Computed values

Calculations on the erbium nickel aluminum germanide Er₃NiAl₃Ge₂ [P-62m] with r2SCAN meta-GGA yield an average on-site harmonic force constant for erbium of 133 N/m, an average on-site harmonic force constant for nickel of 91 N/m, an average on-site harmonic force constant for aluminum of 102 N/m and an average on-site harmonic force constant for germanium of 126 N/m.

With r2SCAN meta-GGA, we obtain for Li₂BaTb₂Sc₂Te₆ [R-3m] a modulus of rigidity of 23 GPa and a modulus of elasticity of 59 GPa.

Calculations on SnPb2O4 [P1] (+4.5% biaxial strain in the (001) plane) with rVV10 yield an average volume per atom of 19.1 A^3/atom.

With PBEsol+DMFT, we obtain for inverse Heusler Mn₂FeAl (fixed Mn₂FeGa cell) a largest long-lived d-shell local moment in the paramagnetic state of 2.143 Bohr magnetons and an instantaneous d-shell moment (maximum over sites) of 2.709 Bohr magnetons.

With r2SCAN+rVV10, we obtain for a substitutional Ni impurity at the Zn site (NiZn) in Cu₂ZnSiS₄ [Pmn2₁] (sublattice concentration 1/4) a net μ_spin per cell of 2 Bohr magnetons and a largest on-site spin moment of 1.276 Bohr magnetons.

When unstrained MnB2 (P6/mmm) is measured, the band gap is 0 eV (a metal, no gap). With HSE06 hybrid DFT, we obtain for AlB2-type MnB₂ ([1-100], [0001] shear strain component = +1.12%) a calculated E_g of 0.00 eV.

Calculations on Heusler TaNi₂Al ((001) in-plane biaxial strain of +1%) with AM05 yield a lowest optical-branch frequency at the BZ center (negative for an imaginary mode) of 127.6 cm^-1.

Calculations on a GaN channel with an amorphous Be₀.₇Zr₀.₃O₁.₃ dielectric with dielectric-dependent PBE0 (remark: a learned potential made the glass) yield a calculated electronic band gap of the insulating layer of 6.551 eV.

Calculations on the (10-1) surface of Ag2Cr2O7 [P-1] (ending in O (out of CrO) over O, O, Cr (out of CrO) and CrO, from the bulk band edges) with HSE06 hybrid DFT yield a surface electron affinity χ of 5.73 eV.

Calculations on the lithium thallium cadmium telluride LiTlCdTe₂ [C2/m] with HSE06 hybrid DFT yield a calculated E_g (direct) of 2.07 eV, a calculated energy gap including spin-orbit interaction of 1.74 eV and a calculated minimum direct band gap with spin-orbit coupling of 1.86 eV.

With RPA@r2SCAN, we obtain for MoSi₂C₃ [P3m1] a formation energy of 0.12 eV per atom.

With PBEsol+DMFT, we obtain for the barium titanium manganese selenide Ba₂TiMnSe₆ [P-3m1] a largest long-lived d-shell local moment in the paramagnetic state of 2.978 Bohr magnetons and an instantaneous d-shell moment (maximum over sites) of 3.244 Bohr magnetons.